Computed values

YN(100) (Fm-3m) on Ba2HfS4(001) (I4/mmm) | r2SCAN+rVV10 | separation work 0.54 J/m2 | shortest nearest-neighbour distance across the interface 3.08 Å | interfacial dipole 0.21 eV
ScNi2Ga3 (space group P6/mmm) | r²SCAN | number of electrons in occupied 3d states per Sc atom 1.8 | normalized first moment of the occupied Sc 3d projected density of states about E_F -1.89 eV | number of electrons in occupied 3d states per Ni atom 8.9 | normalized first moment of the occupied Ni 3d projected density of states about E_F -2.07 eV | number of electrons in occupied 4s states per Ga atom 1.0 | normalized first moment of the occupied Ga 4s projected density of states about E_F -7.49 eV
Mo2CrB2 (space group P4/mbm) | r²SCAN | Curie–Weiss θ -117 K
RhAsO4 (110) surface (space group I41md), terminated by 2 O, with RhAs beneath, from the bulk band edges | HSE | surface EA 6.0 eV
Pd3PtSi2 (space group Pmc21) | r²SCAN | R at λ = 450 nm 50 % | R at λ = 550 nm 57 % | R at λ = 633 nm 54 % | R at λ = 650 nm 54 %
GdNi2O4 (space group Fd-3m) | r²SCAN | Gd magnetic moment 6.81 μ_B | Ni magnetic moment 1.33 μ_B
LaPd6As4 (space group P-6m2) | r²SCAN | La 5d contribution to N(E_F) in states per eV per La atom 0.41 | La 4f contribution to N(E_F) in states per eV per La atom 0.091 | Pd 4d contribution to N(E_F) in states per eV per Pd atom 0.33 | As 4s contribution to N(E_F) in states per eV per As atom 0.086 | As 4p contribution to N(E_F) in states per eV per As atom 0.47
Mg3Ir8B6 (space group Fmmm) | r²SCAN | unscreened Drude plasma energy 3.24 eV | lowest unscreened intraband plasma energy over electric-field directions 2.88 eV | lowest plasmon excitation energy 23.70 eV | α_s (opaque sample) 49 % | T_vis of a 10 nm film 27 % | width of the hyperbolic frequency range 0.00 eV